formula  space group  system  theory  result
AsGa2Rh5  Pbam, orthorhombic  (201) surface  the study of adsorption in HSE06 (starting from r2SCAN's structures)  adsorption energy of H by HSE06 -0.82 eV; adsorption energy of CO by HSE06 -2.031 eV; adsorption energy of H less that of CO by HSE06 1.21 eV
ZrMo2Al4  I4/mmm  (101) surface  the study of adsorption in HSE06 (starting from r2SCAN's structures)  adsorption energy of H by HSE06 -0.56 eV; adsorption energy of S by HSE06 -1.99 eV; adsorption energy of H less that of S by HSE06 1.43 eV
A-type Pr2O3  P-3m1  (01-11) surface  the study of adsorption in HSE06 (starting from r2SCAN's structures)  adsorption energy of H by HSE06 0.90 eV
Nb7Te6  P-1  (110) surface  the study of adsorption in HSE06 (starting from r2SCAN's structures)  adsorption energy of H by HSE06 -0.24 eV